First-principles data

Ag2In2Te3Se (C2) by HSE06 → unit-cell volume 521.7 Å³, number of formula units Z 2
Ta₈Co₃Si (P422) by HSE06 → unit-cell volume (Z = 1) 186.0 Å³, volume per atom 15.50 Å³
Li₃TaO₄ (P2/c) by r2SCAN → unit-cell volume (Z = 2) 149.0 Å³
Ir2Si3 (P-4c2) by r2SCAN → unit-cell volume 287.8 Å³, number of atoms in the cell 20
B3 LiCl by PBEsol → unit-cell volume (Z = 4) 161.0 Å³, volume per atom 20.13 Å³
Bi₂AlFeO₆ (R3) by WC (remark: not the ground state) → unit-cell volume (hexagonal axes, Z = 3) 351.9 Å³
Ti₅MoC₃N₃ (P3m1) by r2SCAN+SOC → unit-cell volume 118.3 Å³, number of atoms in the cell 12
ScNi₂CuBe₂ (Cmmm) by r2SCAN → unit-cell volume (Z = 2) 141.0 Å³
Th₂Te (P6₃/mmc) by r2SCAN → unit-cell volume (Z = 2) 206.5 Å³, volume per atom 34.41 Å³
Ga₂In₂N₃As (Cm) by PET-OMat-S (machine-learned potential) → unit-cell volume (Z = 2) 264.8 Å³
TaNb3C4 (Pmm2) by MACE-MPA-0 (machine-learned potential) → unit-cell volume 105.1 Å³, number of formula units Z 1, volume per atom 13.13 Å³
Hf2IrSi2 (Immm) by SevenNet-0 (machine-learned potential) → unit-cell volume 166.0 Å³, number of formula units Z 2
Mg₂NiIrO₆ (P1̄) by r2SCAN+U → unit-cell volume (20 atoms) 215.0 Å³
ZrCo6Ge6 (P6/mmm) by r2SCAN → unit-cell volume (13 atoms) 167.7 Å³
WC-type MoP by r2SCAN → unit-cell volume (Z = 1) 28.84 Å³
delafossite AgAlO2 (R-3m) by r2SCAN → unit-cell volume (hexagonal axes, Z = 3) 132.1 Å³
AgIn (I4₁/amd) by PET-OMat-S (machine-learned potential) → unit-cell volume (8 atoms) 169.7 Å³, volume per atom 21.21 Å³
MgCdTe₂ (P4̄m2) by r2SCAN+rVV10 → unit-cell volume 136.0 Å³, number of formula units Z 1
AcPO (Cmcm) by r2SCAN → unit-cell volume 250.7 Å³, number of atoms in the cell 12, volume per atom 20.89 Å³
ordered Cd₀.₂₅Zn₀.₇₅O (R3̄m) by r2SCAN → unit-cell volume (hexagonal axes) 251.9 Å³, number of atoms in the cell 24, volume per atom 10.49 Å³
WSTe (P6̄m2) by PBE+D3(BJ) → unit-cell volume 123.2 Å³, number of atoms in the cell 6, volume per atom 20.54 Å³
CaN₆ (Fddd) by r2SCAN → unit-cell volume (Z = 8) 736.5 Å³
HfFeGa₅ (P4/mmm) by PET-OMat-S (machine-learned potential) → unit-cell volume (7 atoms) 113.5 Å³, volume per atom 16.22 Å³
CaZrTi₂O₇ (P1̄) by r2SCAN → unit-cell volume 507.3 Å³, number of atoms in the cell 44
BaSbAs2 (C2/m) by r2SCAN+rVV10 → unit-cell volume (16 atoms) 474.9 Å³, volume per atom 29.68 Å³
ZrSiSb (P4/nmm) by r2SCAN → unit-cell volume 122.3 Å³, number of atoms in the cell 6
La₃InTe₆ (Cmc2₁) by r2SCAN+rVV10 → unit-cell volume (40 atoms) 1464 Å³
GaInN2 (Pmc21) by SevenNet-l3i5 (machine-learned potential) → unit-cell volume (8 atoms) 110.2 Å³
Sr₇MgW₁₆O₄₈ (C2/m) by r2SCAN+U → unit-cell volume (144 atoms) 1992 Å³
NaBC (P6₃/mmc) by r2SCAN → unit-cell volume (Z = 2) 56.70 Å³, volume per atom 9.450 Å³
Na2MgPb (P63/mmc) by PBEsol → unit-cell volume (8 atoms) 226.6 Å³
wurtzite AlN by LDA → unit-cell volume 40.84 Å³, number of atoms in the cell 4, volume per atom 10.21 Å³